compound; symmetry; functional; remark; result
BaCu4S4; No. 164; r²SCAN; -; "cell volume V 164.0 Å³; number of atoms in the cell 9; volume per atom 18.22 Å³"
ThHg2; No. 194; r²SCAN; -; "volume of the conventional unit cell 155.2 Å³; number of formula units Z 2; volume per atom 25.86 Å³"
HfCoGa5; No. 123; MACE-MPA-0 (machine-learned potential); -; "unit cell volume 112.1 Å³; number of atoms in the cell 7"
YAgZrS4; No. 74; r²SCAN; -; "unit cell volume 661.6 Å³; number of formula units Z 4"
ordered Sn0.2Si0.8C; No. 119; PBEsol+D3; -; "unit cell volume 228.1 Å³; number of atoms in the cell 20; volume per atom 11.41 Å³"
CdPdAu6; I4/mmm; BLYP; -; cell volume V (16 atoms) 310.1 Å³
YSn; No. 141; r²SCAN; -; "unit cell volume (16 atoms) 441.0 Å³; volume per atom 27.56 Å³"
AgAlSeTe; No. 24; PBEsol+D3; -; "volume of the conventional unit cell 417.2 Å³; number of formula units Z 4; volume per atom 26.07 Å³"
YB4; No. 127; r²SCAN; -; "unit-cell volume 202.6 Å³; number of atoms in the cell 20"
Cd3SSeTe; No. 44; SevenNet-l3i5 (machine-learned potential); -; "unit cell volume (Z = 2) 366.9 Å³; volume per atom 30.58 Å³"
Ag3PO4; P-43m; optPBE-vdW; -; cell volume (Z = 1) 119.2 Å³
NaV3Se4; No. 12; r²SCAN; -; "conventional cell volume 308.6 Å³; number of formula units Z 2"
Zr3PSe3; No. 11; r²SCAN; -; "volume of the unit cell 312.2 Å³; number of formula units Z 2"
Ga3Al3As5Sb; P3m1; PET-OMat-S (machine-learned potential); -; cell volume (12 atoms) 297.0 Å³
TiPdAl; No. 194; EAM (force field); -; cell volume (Z = 2) 102.0 Å³
Pd6CuGa5; P2/m; r²SCAN; -; "conventional cell volume (Z = 1) 171.0 Å³; volume per atom 14.25 Å³"
scheelite-type RbTcO4; -; PBEsol; -; "unit-cell volume 443.7 Å³; number of atoms in the cell 24; volume per atom 18.49 Å³"
C17H14O; No. 2; r2SCAN+rVV10; -; "volume of the conventional unit cell 585.6 Å³; number of atoms in the cell 64"
Mn4Pd6Hg5B4; No. 71; r²SCAN; -; cell volume V (Z = 2) 519.8 Å³
rock-salt MgTe; -; PBE; -; "unit cell volume 213.0 Å³; number of formula units Z 4"
K2Al2SeS3; No. 1; r²SCAN; -; "unit cell volume 250.4 Å³; number of formula units Z 1"
Ba3Li2Zn; No. 123; r²SCAN; -; cell volume (Z = 1) 240.9 Å³
CaLa2Te3; No. 164; r2SCAN+rVV10; -; conventional cell volume (6 atoms) 199.0 Å³
In7AlN8; P3m1; GFN1-xTB (tight binding); -; "unit cell volume 268.3 Å³; number of formula units Z 1"
CaCo2O4; No. 10; r2SCAN+rVV10; -; "volume of the conventional unit cell (Z = 1) 73.36 Å³; volume per atom 10.48 Å³"
Ti3C2Sb; No. 194; r²SCAN; -; unit cell volume (12 atoms) 159.1 Å³
GdIr3Pt2; P6/mmm; r²SCAN; -; unit cell volume (Z = 1) 105.6 Å³
Cu2HgSiSe2S2; No. 5; r2SCAN+rVV10; -; unit-cell volume (Z = 2) 328.0 Å³
La6CoPd2; No. 14; r²SCAN; -; "unit cell volume 548.8 Å³; number of formula units Z 2; volume per atom 30.49 Å³"
Ni3Sn2In; No. 63; BEEF-vdW; -; "volume of the unit cell 433.2 Å³; number of formula units Z 4"
IrGa2; No. 225; PET-MAD-S 1.6 (machine-learned potential); -; "unit cell volume 206.2 Å³; number of atoms in the cell 12"
PtCoAl; No. 194; HSE06; doubtful; "conventional cell volume 81.10 Å³; number of formula units Z 2"